Calculated properties

InN by LDA => formation enthalpy -0.2 eV atom⁻¹ [lab value: formation enthalpy -21 kJ/mol (wurtzite, 298 K)]
RhB in Pnma by r2SCAN => formation enthalpy -0.4 eV atom⁻¹
K3Sc2SbTe6 in C2/m by r2SCAN+rVV10 => formation enthalpy -1.2 eV atom⁻¹
ScCrFe in C2/m by r2SCAN => formation enthalpy 0.0 eV atom⁻¹